monoclinic ordered NiGe0.5Si0.5 in P21/m, #11, at 600 kelvin by r²SCAN (remark: metallic, and in good metals electrons carry most of the heat; by r2SCAN, their part is 70 W/(m K) at 300 K; the lattice part leaves out scattering by electrons, so may be too high) → phononic part of the thermal conductivity for heat flow along the crystallographic a axis 4.0 W/mK, κL,b 3.5 W/mK, lattice thermal conductivity κl in the c direction 3.4 W/mK